Simulation summary

Formula	Space group	Case	Method	Remark	Result	experimental value
CrGe	#12	-	DFT-r2SCAN	-	density 6.76 g/cm³; atomisation energy per atom 3.68 eV per atom; N(E_F) 0.455 per eV per atom	-
AlTa	#123	-	DFT-PBE	-	electronic DOS in a window of about ±0.2 eV centered on the Fermi energy 0.393 states/eV per atom; Fermi velocity averaged over the Fermi surface 5.919 10⁵ m/s; polarization-averaged intraband plasma energy 5.332 eV; in-plane Drude plasma frequency 4.698 eV; free-carrier plasma energy in the c direction 6.416 eV; direction-averaged resistivity scaling figure of merit (ρ_0λ) 12.76 10⁻¹⁶ Ω m²	-
Nb2V3MoFe3	Imma	-	DFT-r2SCAN	-	site magnetic moment (max.) 2.20 μB; magnetisation μ_0M 0.49 T; abs(P(E_F)) 19 %; E(lowest non-FM order) − E(FM) 17 meV per magnetic atom	-
AlB2-type ZrB2	P6/mmm	at 5 GPa	DFT-PBEsol	-	a 3.137 Å; unit cell dimension c 3.483 Å; density 6.311 g/cm³; average nearest-neighbor distance 2.045 Å; minimum distance from B to its nearest neighbors 1.811 Å; maximum first-shell bond length around boron 1.811 Å	ZrB2 (hexagonal, P6/mmm) at ambient pressure: a = 3.169, c = 3.53 Å, density 6.09 g/cm³ (from X-rays)
La7Lu	Fm-3m	-	anisotropic Eliashberg theory in PBEsol	-	critical temperature within the anisotropic Migdal–Eliashberg formalism 8.0 K	-
ordered Ga0.5Al0.5Sb	#115	-	DFT-PBE	-	directional harmonic mean hole mass ⟨1/m_h*⟩⁻¹ 0.080 m0	-
Ni4O8Rb	#12	-	r2SCAN+rVV10	the magnetic order is undecided	net magnetization 0.07 μB per atom	-
LaRu2Si2	#69	-	optB88-vdW	-	electronic DOS in a window of about ±0.4 eV centered on the Fermi energy 0.472 states/eV per atom	-
CSi3	#156	neutral antisite C on the Si sublattice (next to 1 C), 36-site supercell, μ_C at the C-rich limit	DFT-PBEsol	-	E_f 0.22 eV	-
As2Ru3Sc3Si	#189	-	DFT-r2SCAN	-	net magnetization 0.00 μB per atom	-
BiGdRh	#186	-	DFT-r2SCAN	-	density 11.14 g/cm³; E_hull (compound itself excluded from the hull) 44 meV/atom; atomisation energy per atom 4.67 eV per atom; N(E_F) 0.78 per eV per atom	-
rock-salt CTi	#225	12 GPa	DFT-PBEsol	-	compression modulus 316 GPa	CTi (Fm-3m) at ambient pressure: bulk modulus 240 GPa
CuLi3O4Tm	#2	-	DFT-PBEsol	-	density 5.73 g/cm³	-
Ca2HN	#166	-	DFT-PBEsol	-	density 2.539 g/cm³; average nearest-neighbor distance 2.443 Å; a 3.528 Å; unit cell dimension c 17.32 Å; average distance from the Ca site to its 6 nearest neighbors 2.502 Å	-
CuI with 10% CuBr, doped with 10^15 cm⁻³ S, grown at 200 °C with anion share 0.68	-	-	HSE (33% exact exchange) with PBEsol spin-orbit shift	-	E_A − E_V 0.347 eV	-
BrH3K4	#221	-	DFT-PBEsol	-	direction-averaged optical dielectric constant 2.756; static refractive index n(0) averaged over directions 1.660; Δn (n_e − n_o) 0.000	-